DFT results

When Fe2NiAl (Immm) is calculated with r²SCAN, the hull distance is 75 meV per atom, the cohesive energy (E_coh) is 4.66 eV per atom, the electronic DOS g(EF) is 0.52 per eV per atom, the unenhanced Sommerfeld coefficient γ is 4.92 mJ/(mol K²) and the density is 6.92 g cm⁻³.

We ran PBEsol+DMFT on TaNbGaC (Pm) and found that its Sommerfeld parameter γ is 3.528 mJ/(mol K²).

We ran r2SCAN, harmonic on InAlO3 (Pnma) and found that its ratio of the frequencies just above and just below the lowest phonon gap in r2SCAN (1 for a gapless spectrum) is 1, its zero-point energy (r2SCAN) is 74.8 meV per atom, its vib. entropy (298 K, r2SCAN) is 80.0 J/(mol K) and its r2SCAN harmonic volumetric specific heat at 298 K is 3.06 MJ/(m³·K).

We ran PBEsol+DMFT on alpha-TiPt (uniaxial strain ε = +1.5% along [001]) and found that its Sommerfeld parameter γ is 5.640 mJ/(mol K²).

When W2RuIr5 (Amm2) is calculated with r²SCAN, the hull distance is 0.0 meV per atom, the cohesive energy (E_coh) is 7.60 eV per atom, the electronic DOS g(EF) is 0.46 per eV per atom, the unenhanced Sommerfeld coefficient γ is 8.64 mJ/(mol K²), the density is 20.68 g cm⁻³ and the formation energy with SOC is -0.360 eV per atom.

When NdPtIn (P-62m) is calculated with r²SCAN (remark: 4f levels left out), the hull distance is 0.0 meV per atom, the electronic DOS g(EF) is 0.82 per eV per atom, the unenhanced Sommerfeld coefficient γ is 5.79 mJ/(mol K²), the density is 10.91 g cm⁻³ and the formation energy with SOC is -1.075 eV per atom.

When Au4Al with Pt on 3 of 16 Au sites and In on 1 of 4 Al sites is calculated with r²SCAN (remark: it fails the test of stability), the relative formation volume is -2.40 %, the enthalpy of formation is -0.277 eV/atom and the reaction energy for formation from competing phases is 0.085 eV/atom.

When La2MgSb4 (P-4m2) is calculated with r2SCAN+rVV10, the hull distance is 30 meV per atom, the cohesive energy (E_coh) is 4.05 eV per atom, the electronic DOS g(EF) is 0.22 per eV per atom, the unenhanced Sommerfeld coefficient γ is 3.64 mJ/(mol K²), the density is 6.13 g cm⁻³ and the formation energy with SOC is -0.993 eV per atom.

We ran r²SCAN on Ni3Rh2Cu (Fddd) and found that its hull distance is 40 meV per atom, its cohesive energy (E_coh) is 4.75 eV per atom, its electronic DOS g(EF) is 0.88 per eV per atom, its unenhanced Sommerfeld coefficient γ is 12.42 mJ/(mol K²) and its density is 10.31 g cm⁻³.

When Ti2NiRh (P4/mmm) is calculated with r²SCAN, the hull distance is 58 meV per atom, the cohesive energy (E_coh) is 5.43 eV per atom, the electronic DOS g(EF) is 0.98 per eV per atom, the unenhanced Sommerfeld coefficient γ is 9.28 mJ/(mol K²) and the density is 7.61 g cm⁻³.

We ran PBEsol+DMFT on Ti2V2Mn (I4/mmm) and found that its Sommerfeld parameter γ is 18.395 mJ/(mol K²).

When MgNiRuGa (Pmmm) is calculated with r²SCAN, the hull distance is 30 meV per atom, the cohesive energy (E_coh) is 4.15 eV per atom, the electronic DOS g(EF) is 0.35 per eV per atom, the unenhanced Sommerfeld coefficient γ is 3.32 mJ/(mol K²) and the density is 7.91 g cm⁻³.

We ran PBEsol+DMFT on Ti2ZnGe (P4/mmm) and found that its Sommerfeld parameter γ is 9.092 mJ/(mol K²).

When hexagonal HfB2 is calculated with r²SCAN, the vibrational entropy at 50 K is 1.5 J/(mol K), the vibrational entropy at 100 K is 9.0 J/(mol K), the vibrational entropy at 200 K is 25.8 J/(mol K), the vibrational entropy at 298 K is 42.3 J/(mol K), the vibrational entropy at 600 K is 82.8 J/(mol K) and the vibrational entropy at 1000 K is 117.9 J/(mol K). In experiments on it, the standard entropy is 10.2 cal/(mol K) (298 K).

When Ca2Mn2Rh2As3P (C2) is calculated with PBEsol+DMFT, the Sommerfeld parameter γ is 17.60 mJ/(mol K²).

When paramontroseite VO2 (Pnma) (+2.4% biaxial strain in the (010) plane, other dimensions held) is calculated with PBEsol+DMFT, the Sommerfeld parameter γ is 29.964 mJ/(mol K²).

When V4SnC2Sb (P-6m2) is calculated with r²SCAN, the hull distance is 90 meV per atom, the cohesive energy (E_coh) is 5.33 eV per atom, the electronic DOS g(EF) is 0.62 per eV per atom, the unenhanced Sommerfeld coefficient γ is 11.76 mJ/(mol K²), the density is 7.15 g cm⁻³ and the formation energy with SOC is -0.366 eV per atom.

When Zr3ZnN (Cmcm) is calculated with r²SCAN, the vibrational entropy at 50 K is 9.5 J/(mol K), the vibrational entropy at 100 K is 40.0 J/(mol K), the vibrational entropy at 200 K is 97.0 J/(mol K), the vibrational entropy at 298 K is 139.0 J/(mol K), the vibrational entropy at 600 K is 220.5 J/(mol K) and the vibrational entropy at 1000 K is 283.0 J/(mol K).

When Pu7PBr12 (R-3) is calculated with r2SCAN+U, the hull distance is 0.0 meV per atom, the electronic DOS g(EF) is 0.80 per eV per atom, the unenhanced Sommerfeld coefficient γ is 37.6 mJ/(mol K²), the density is 6.42 g cm⁻³ and the DOS(EF) (with SOC) is 0.76 per eV per atom.

We ran r²SCAN on CoCrN2 (I-42d) and found that its hull distance is 78 meV per atom, its cohesive energy (E_coh) is 4.81 eV per atom, its electronic DOS g(EF) is 0.08 per eV per atom, its unenhanced Sommerfeld coefficient γ is 0.76 mJ/(mol K²) and its density is 5.56 g cm⁻³.

When zinc-blende GaBi is calculated with GGA-PBEsol, the average linear CTE at 300 K is 6.021 ppm/K, the Grüneisen γ(300 K) is 0.600, the Cp(300 K) is 48.62 J/(mol K) and the S_298.15 is 91.94 J/(mol K).

We ran r²SCAN on YPt3Ga6 (P21/m) and found that its hull distance is 61 meV per atom, its cohesive energy (E_coh) is 4.56 eV per atom, its electronic DOS g(EF) is 0.31 per eV per atom, its unenhanced Sommerfeld coefficient γ is 7.4 mJ/(mol K²), its density is 10.38 g cm⁻³ and its formation energy with SOC is -0.725 eV per atom.

When Co21Ga2B6 (Fm-3m) is calculated with r²SCAN, the hull distance is 33 meV per atom, the cohesive energy (E_coh) is 5.01 eV per atom, the electronic DOS g(EF) is 0.89 per eV per atom, the unenhanced Sommerfeld coefficient γ is 60.9 mJ/(mol K²) and the density is 8.53 g cm⁻³.

When YMn2Ga2C (P4/mmm) is calculated with PBEsol+DMFT, the Sommerfeld parameter γ is 51.210 mJ/(mol K²).